Computed values

According to r2SCAN+rVV10, BiAuHfTe4 (space group Pmn21) has a calculated least direct gap of 0.87 eV.
At the MACE-MPA-0 (machine-learned potential) level, TiBi2AlO6 (space group R3) shows a bulk modulus of 114 GPa.
According to HSE06 + spin-orbit coupling, the In0.5625Al0.4375P0.3125Sb0.6875/GaP0.0625Sb0.9375 interface, (001) orientation, at the in-plane lattice constant of GaSb has a hole barrier from the first layer into the second of -0.310 eV and a calculated second layer's gap of 0.529 eV.
At the DFT (r2SCAN) level, Tl2RuOF5 (space group I4mm) shows a nearest neighbours (Ru–O) of 1.77 Å, a nearest neighbours (Ru–F) of 1.91 Å and a nearest neighbours (Tl–F) of 2.95 Å.
At the DFT (r2SCAN) level, the (0001) facet of NaPd3B (space group P6/mmm) shows a surface energy of 1.1 J/m².
According to DFT (r2SCAN), crystalline AuIr on amorphous HfO2 (remark: a learned potential made the glass) has a work function of the parted electrode of 5.250 eV and a unrelaxed work of separation of 1.398 J/m².
At the r2SCAN+D4 level, La2I3Br2 (space group P2_1/m) shows a bulk modulus of 22 GPa.
At the DFT (r2SCAN) level, CsPuWO6 (space group Imma) shows an energy above hull of 59 meV/atom, a cohesive energy of 5.82 eV/atom, a density of 7.08 g/cm³ and a formation energy with spin-orbit coupling of -2.645 eV/atom.